BiNi2InO6 in R3
functional: r2SCAN+U
G: 74.5 GPa
elastic modulus (E): 194 GPa
ν: 0.30
mass density: 7.70 g/cc
bulk modulus B: 163 GPa
universal anisotropic index: 0.07

Mo(110) on TiO2(100) (rutile structure)
functional: r2SCAN+rVV10
remark: this method failed a lab check: a work of adhesion's change between two substrates
reversible work per unit area to separate the interface into two free surfaces: 1.91 J m⁻²
adhesion energy Wad (capped at twice the metal's surface energy): 1.91 J m⁻²
contact angle θ: 116 deg